DFT results

r2SCAN+rVV10 predicts that a Na (100)/LaMg (100) stack, coincidence cell 2 has a work per unit area to separate the interface into two free surfaces of 0.690 J m⁻², a minimum atom–atom distance between film and substrate of 3.08 Å and a work function difference (Na minus LaMg) of -0.838 eV.
HSE06 gives S vacancy in Cu2Al2Se3S [C2] a (0/2+) charge transition level above the VBM of 0.38 eV, a (0/2+) charge transition level below the CBM of 2.08 eV, an acceptor ionization energy (−/0) of 1.77 eV, a (−/0) charge transition level below the CBM of 0.69 eV, a (2−/−) charge transition level above the VBM of 2.28 eV and a (2−/−) charge transition level below the CBM of 0.18 eV.
LDA+SOC gives Ti6AgGe [P-6m2] (on the lattice of Ti6AgSn) a computed energy gap of 0.0 eV.
r2SCAN gives Sc₃Co₇Zn₂ [No. 166] a Vzz at the Zn nucleus of -6.97 ×10²¹ V/m², a η of the EFG at Zn of 0.00, a size of the Zn NMR quadrupolar coupling CQ of 20.6 MHz and a highest-frequency Zn NQR line of 6.17 MHz.
HSE06 predicts that MnPt₂Zn₂Al₂ [No. 166] has a computed energy gap of 0.0 eV.
r2SCAN+U predicts that SrV₄O₁₀ [No. 2] has an electron effective mass m* of 12.00 m₀.
r2SCAN predicts that CaLa₂PdO₆ [No. 14] has an averaged Ca self-IFC of 193 N/m, an averaged La self-IFC of 166 N/m, an averaged Pd self-IFC of 583 N/m and an averaged O self-IFC of 163 N/m.
PBEsol gives SrCaNI [No. 164] ((0001) in-plane biaxial strain of -1%) a mean atomic volume of 24 Å3/atom.
r2SCAN predicts that Sr₂UVS₆ [No. 2] has a size of the V NMR quadrupolar coupling CQ of 6.83 MHz and a highest-frequency V NQR line of 1.35 MHz.
HSE06 predicts that Cs₂UO₂Br₄ (cesium uranyl bromide) [No. 14] has a computed energy gap of 3.5 eV.
r2SCAN predicts that CaP2O6 [Cc] has an energy above the ground-state hull of 18 meV per atom, an atomization energy per atom of 5.58 eV per atom and a mass density of 2.85 g/cm³. Experiment gives CaP2O6 (phase not stated) a density of 2.82 g/cm³ (298 K).
HSE06 gives BaAg₂SiS₄ [No. 23] (remark: doubtful) an electron effective mass m* of 0.25 m₀.
r2SCAN+U predicts that Cu4O(SeO3)3 [P-1] has an energy above the ground-state hull of 0.0 meV per atom and a mass density of 4.43 g/cm³.
r2SCAN predicts that CuAu-ordered copper aluminum diselenide has a bulk modulus K of 73 GPa. As measured, CuAlSe2 (chalcopyrite, I-42d) has a bulk modulus of 84 GPa.
r2SCAN+D3(BJ) predicts that NiTe (nickel(II) telluride) [No. 166] has a lowest ω_opt(Γ) (< 0 if imaginary) of 81.37 cm^-1.
r2SCAN+D4 gives Rb2Mg2PBi [P4mm] a formation enthalpy of -0.6 eV per atom.